triclinic PdSb32O47 (space group P1) was studied in r2SCANh, where its volume of the unit cell (80 atoms) equals 1383 Å³ and its volume per atom equals 17.29 Å³.
cubic scandium trihydride (space group Fm-3m) was studied in r2SCAN, where its volume of the unit cell (Z = 4) equals 106.7 Å³.
Within PET-OMAD-S (machine-learned potential), trigonal TaWMoAs3 (space group P3m1) is found to have a volume of the unit cell (6 atoms) of 97.21 Å³ and a volume per atom of 16.20 Å³.
cubic Cs2MnFeC6N6 (space group Fm-3m) was studied in SevenNet-0 (machine-learned potential), where its volume of the unit cell equals 1025 Å³ and its number of formula units Z equals 4.
Sc4Ru3Pd (space group I4/mmm) was studied in GAM, where its volume of the unit cell (32 atoms) equals 551.7 Å³.
Within HSE06, trigonal RbCsZn2P2 (space group P-3m1) is found to have a volume of the unit cell (6 atoms) of 165.9 Å³.
monoclinic ScYTa2O8 (space group P2) was studied in r2SCAN+rVV10, where its volume of the unit cell equals 144.1 Å³ and its number of atoms in the cell equals 12.
Within r2SCAN, monoclinic Ba2Sn3O8 (space group C2/m) is found to have a volume of the unit cell of 421.7 Å³, a number of formula units Z of 2 and a volume per atom of 16.22 Å³.